{"formula": "Cr2Cu3Ge", "sg": "No. 194", "xc": "DFT-r2SCAN", "remark": "not the ground state", "unit cell volume (12 atoms) [Å³]": 164.3}
{"formula": "Nb2AlC", "sg": "No. 160", "xc": "PET-OMat-S (machine-learned potential)", "unit cell volume (hexagonal axes, 12 atoms) [Å³]": 177.3}
{"formula": "α-SnSe", "sg": "Pnma", "xc": "rev-vdW-DF2", "unit cell volume (8 atoms) [Å³]": 217.9}
{"formula": "Sc2SnSi3O11", "sg": "P1", "xc": "r²SCAN+D3(BJ)", "unit cell volume (17 atoms) [Å³]": 242.6}